Simulation summary

Q: What does PBE give for La4N2Se3 (Pnnm, #58)?
A: The volume of the unit cell is 473.5 Å³ and the number of atoms in the cell is 18.

Q: What does r2SCAN give for LaCrS3 (Pnma, #62)?
A: The volume of the unit cell is 411.0 Å³ and the number of atoms in the cell is 20.

Task: estimate the vdW-DF-cx result for CdHgSe2 (P-4m2, #115).
Answer: volume of the unit cell 116.0 Å³ and number of atoms in the cell 4

Q: What does r2SCAN give for inverse spinel magnesium indium oxide (Imma, #74)?
A: The volume of the unit cell is 350.8 Å³, the number of formula units Z is 4 and the volume per atom is 12.53 Å³.

Task: estimate the PET-OMat-S (machine-learned potential) result for Pd2Cu2Ag3 (Cm, #8).
Answer: volume of the unit cell 215.3 Å³ and number of atoms in the cell 14

Task: estimate the LDA result for PbSn4Te5 (R-3m, #166).
Answer: volume of the unit cell (hexagonal axes) 921.6 Å³ and number of atoms in the cell 30

Q: What does SevenNet-l3i5 (machine-learned potential) give for Hf2Zr3NbN6 (P-62m)?
A: The volume of the unit cell is 141.7 Å³, the number of atoms in the cell is 12 and the volume per atom is 11.81 Å³.

Q: What does PBEsol give for In4Al3PAs6 (R3m, #160)?
A: The volume of the unit cell (hexagonal axes) is 1066 Å³, the number of atoms in the cell is 42 and the volume per atom is 25.39 Å³.

Q: What does PBE give for In2AsP (P-4m2, #115)?
A: The volume of the unit cell is 112.1 Å³ and the number of atoms in the cell is 4.

Q: What does rev-vdW-DF2 give for H3TeCCl3 (P21/c, #14)?
A: The volume of the unit cell (32 atoms) is 592.7 Å³.

Q: What does MACE-MPA-0 (machine-learned potential) give for Y2GaCu3O6 (C2/m, #12)?
A: The volume of the unit cell is 342.0 Å³ and the number of formula units Z is 2.

Q: What does optB88-vdW give for HfTiMoPt (P4mm, #99)?
A: The volume of the unit cell (Z = 1) is 68.18 Å³.